Computed values

r2SCAN meta-GGA run on Ni5Zn2Al [I4/mmm] finished: interband ε2 (0.5 eV) = 70, interband ε2 (0.75 eV) = 48, interband ε2 (1 eV) = 49, interband ε2 (1.25 eV) = 46, interband ε2 (1.5 eV) = 30, interband ε2 (2 eV) = 15
r2SCAN meta-GGA run on Ti5MnFe4 [P4/mmm] finished: interband ε2 (3 eV) = 32, interband ε2 (5 eV) = 11
r2SCAN meta-GGA run on PdPt2B2 [Cc] finished: interband ε2 (0.5 eV) = 7.2, interband ε2 (0.75 eV) = 20, interband ε2 (1 eV) = 23, interband ε2 (1.25 eV) = 22, interband ε2 (1.5 eV) = 20, interband ε2 (2 eV) = 20
r2SCAN meta-GGA run on Mg2Au3 [Fdd2] finished: interband ε2 (3 eV) = 7.6, interband ε2 (5 eV) = 3.7
r2SCAN meta-GGA run on Ba2Pt2Au [C2/c] finished: interband ε2 (3 eV) = 11, interband ε2 (5 eV) = 7.1
r2SCAN meta-GGA run on Ag3Au2In2 [C2/m] finished: interband ε2 (0.5 eV) = 65, interband ε2 (0.75 eV) = 40, interband ε2 (1 eV) = 38, interband ε2 (1.25 eV) = 35, interband ε2 (1.5 eV) = 29, interband ε2 (2 eV) = 15
r2SCAN meta-GGA run on Nb4SiC2S [P-6m2] finished: interband ε2 (3 eV) = 12, interband ε2 (5 eV) = 9.8
r2SCAN meta-GGA run on ScZrNiRu [F-43m] finished: interband ε2 (0.5 eV) = 74, interband ε2 (0.75 eV) = 47, interband ε2 (1 eV) = 38, interband ε2 (1.25 eV) = 24, interband ε2 (1.5 eV) = 17, interband ε2 (2 eV) = 15
r2SCAN meta-GGA run on HoZnSn2 [P4/nmm] finished: interband ε2 (3 eV) = 20, interband ε2 (5 eV) = 7.0
r2SCAN meta-GGA run on YAuZnGa2 [I-4m2] finished: interband ε2 (3 eV) = 15, interband ε2 (5 eV) = 8.1
r2SCAN meta-GGA run on CaRh3Ge6 [Cmcm] finished: interband ε2 (0.5 eV) = 41, interband ε2 (0.75 eV) = 31, interband ε2 (1 eV) = 25, interband ε2 (1.25 eV) = 24, interband ε2 (1.5 eV) = 22, interband ε2 (2 eV) = 18
r2SCAN meta-GGA run on LaAg5 [P6/mmm] finished: interband ε2 (3 eV) = 5.4, interband ε2 (5 eV) = 6.0
r2SCAN meta-GGA run on YNi5 [P6/mmm] finished: interband ε2 (3 eV) = 11, interband ε2 (5 eV) = 6.3
r2SCAN meta-GGA run on Pd3Sn2Sb [Cmcm] finished: interband ε2 (3 eV) = 8.4, interband ε2 (5 eV) = 6.5
r2SCAN meta-GGA run on Pt3CuBe2 [P4/mmm] finished: interband ε2 (3 eV) = 13, interband ε2 (5 eV) = 5.8
r2SCAN+rVV10 run on Nb2PdSe2S4 [C2/m] finished: interband ε2 (0.5 eV) = 13, interband ε2 (0.75 eV) = 7.0, interband ε2 (1 eV) = 5.8, interband ε2 (1.25 eV) = 5.7, interband ε2 (1.5 eV) = 7.0, interband ε2 (2 eV) = 8.2
r2SCAN meta-GGA run on V2AlN [P63/mmc] finished: interband ε2 (3 eV) = 17, interband ε2 (5 eV) = 11
r2SCAN meta-GGA run on Sr2Pt3Al4Si [P-4m2] finished: interband ε2 (0.5 eV) = 74, interband ε2 (0.75 eV) = 35, interband ε2 (1 eV) = 32, interband ε2 (1.25 eV) = 27, interband ε2 (1.5 eV) = 19, interband ε2 (2 eV) = 20
r2SCAN meta-GGA run on BaPt4Au8 [I4/mmm] finished: interband ε2 (0.5 eV) = 55, interband ε2 (0.75 eV) = 53, interband ε2 (1 eV) = 38, interband ε2 (1.25 eV) = 24, interband ε2 (1.5 eV) = 21, interband ε2 (2 eV) = 15
r2SCAN meta-GGA run on YZr2Zn2 [Cmcm] finished: interband ε2 (0.5 eV) = 47, interband ε2 (0.75 eV) = 43, interband ε2 (1 eV) = 39, interband ε2 (1.25 eV) = 27, interband ε2 (1.5 eV) = 26, interband ε2 (2 eV) = 23
r2SCAN meta-GGA run on RhPd2Be3 [P4/mmm] finished: interband ε2 (0.5 eV) = 17, interband ε2 (0.75 eV) = 14, interband ε2 (1 eV) = 17, interband ε2 (1.25 eV) = 21, interband ε2 (1.5 eV) = 26, interband ε2 (2 eV) = 19
r2SCAN meta-GGA run on Th2Zn17-type Pr2Fe17 [R-3m] finished: interband ε2 (3 eV) = 17, interband ε2 (5 eV) = 5.9
r2SCAN+rVV10 run on Sn6PTe3Se2 [C2/m] finished: interband ε2 (0.5 eV) = 9.3, interband ε2 (0.75 eV) = 3.9, interband ε2 (1 eV) = 8.4, interband ε2 (1.25 eV) = 26, interband ε2 (1.5 eV) = 50, interband ε2 (2 eV) = 49
r2SCAN meta-GGA run on Zr6Rh5Pt [Immm] finished: interband ε2 (3 eV) = 11, interband ε2 (5 eV) = 12